Calculated properties

compound, space group, functional, nearest neighbours (Y–Cl) [Å], nearest neighbours (Ga–Cl) [Å]
YGaCl4, C2/c, r2SCAN+rVV10, 2.60, 2.72